DFT results

compound	symmetry	functional	result
SnHgS₂	#160	PET-OMAD-S (machine-learned potential)	unit cell volume (hexagonal axes) 304.0 Å³; number of atoms in the cell 12; volume per atom 25.34 Å³
CsRbPdGe₂	#187	HISS+SOC	unit cell volume (5 atoms) 226.4 Å³
KSbTeO6	P-31c	r²SCAN	unit cell volume 285.1 Å³; number of formula units Z 2
FeMoS4Cl	P4/nmm	r²SCAN+rVV10	unit cell volume (14 atoms) 353.7 Å³; volume per atom 25.27 Å³